Calculated properties

formula  space group  case  method  remark  result
K2ErSbTe4  P2/m  -  r2SCAN+rVV10 shifted to the HSE06 gap  4f levels left out  theoretical onset energy in excess of the band gap Eg 0.17 eV; absorption threshold for vertical transitions at α = 10 μm⁻¹ 2.26 eV; optical absorption coefficient for vertical transitions at a wavelength of 589 nm 2.0 per μm; photovoltaic efficiency limit of a 0.5 μm film from direct optical transitions 22.4 %
TlZnF3  Pm-3m  -  GGA-PBEsol  -  maximum zone-centre vibrational frequency of the computational cell 473.9 cm-1
MnCu2Au2  C2/m  -  r²SCAN  -  plasma frequency ωp 6.86 eV; √⟨v_F²⟩ 9.39 ×10⁵ m/s; ρ0 × λ 10.4 ×10⁻¹⁶ Ω m²; minimum plasma frequency 6.68 eV; plasma frequency along the direction where it is highest 7.12 eV; product of resistivity and electron mean free path along the most favourable axis 9.68 ×10⁻¹⁶ Ω m²
Ca3Mg4Zn4  Immm  -  r²SCAN  -  DOS(EF) 0.61 per eV per atom
HfNb2Te2  I4/mmm  -  r2SCAN+rVV10  -  Fermi-level density of states g(EF) in the presence of SOC 0.59 per eV per atom
beta-bismuth(III) oxide  -  O interstitial (O_i), at the chemical potential limit most favorable to the defect  r2SCAN with HSE06 band edges  further charges may be stable  formation energy ΔEf with the Fermi level at the center of the bandgap 1.40 eV
RbDy2CuSe4  Cmcm  at 300 kelvin  r2SCAN+rVV10  -  cutoff frequency for 50% of the phonon heat transport in 100 nm grains 45 cm-1; cutoff frequency for 90% of the phonon heat transport in 100 nm grains 93 cm-1
HgCdSeS  R3m  In on Cd's site  DD-RSH-CAM  -  (+1/0) defect level above the top of the valence band 0.91 eV; (+1/0) defect level below the bottom of the conduction band 0.00 eV